First-principles data

tetragonal TaNbMo2 (space group #123); rev-vdW-DF2; density of states within about 0.2 eV of the Fermi energy: 0.618 states/eV per atom; Fermi velocity averaged over the Fermi surface: 6.904 10⁵ m/s
NiAl (space group Pmmn), (001) surface, 5.1 Å film; r2SCAN meta-GGA; density of states within about 0.2 eV of the Fermi energy: 0.523 states/eV per atom
tetragonal MoTi2N3 (space group #139); DFT (PBE); density of states within about 0.2 eV of the Fermi energy: 0.498 states/eV per atom
rock-salt LaTe (space group Fm-3m), -3% biaxial strain in the (111) plane; DFT (PBEsol); density of states within about 0.2 eV of the Fermi energy: 0.636 states/eV per atom; Fermi velocity averaged over the Fermi surface: 6.678 10⁵ m/s; ħω_p (directional average): 4.984 eV; bare in-plane plasma frequency ω_p,ab: 4.969 eV; ħω_p,c: 5.014 eV; ρ_0λ averaged over transport directions: 14.33 10⁻¹⁶ Ω m²
CsCl-type LuAu, +3% biaxial strain in the (001) plane; DFT (PBE); density of states within about 0.2 eV of the Fermi energy: 0.485 states/eV per atom; Fermi velocity averaged over the Fermi surface: 6.999 10⁵ m/s; ħω_p (directional average): 5.805 eV; bare in-plane plasma frequency ω_p,ab: 5.892 eV; ħω_p,c: 5.628 eV; ρ_0λ averaged over transport directions: 11.68 10⁻¹⁶ Ω m²
hexagonal MoWRu4Co2 (space group #187), -1% biaxial strain in the (0001) plane; revPBE; density of states within about 0.2 eV of the Fermi energy: 1.106 states/eV per atom; near-E_F spin polarization: 0.59 %; maximum local spin moment: 1.364 μ_B
tetragonal Hf2ZrTiN4 (space group #139); rev-vdW-DF2; density of states within about 0.2 eV of the Fermi energy: 0.359 states/eV per atom
hexagonal molybdenum phosphide (space group #194); DFT (PBE); density of states within about 0.2 eV of the Fermi energy: 0.429 states/eV per atom; Fermi velocity averaged over the Fermi surface: 5.993 10⁵ m/s
hexagonal TiWC2 (space group #187); WC; density of states within about 0.2 eV of the Fermi energy: 0.521 states/eV per atom
tetragonal AlCu (space group #123); r2SCAN+SOC; density of states within about 0.2 eV of the Fermi energy: 0.270 states/eV per atom
ε-TiH2 (space group I4/mmm); revPBE; density of states within about 0.2 eV of the Fermi energy: 0.373 states/eV per atom
trigonal Al3N2As (space group #156); DFT-LDA; density of states within about 0.2 eV of the Fermi energy: 0.214 states/eV per atom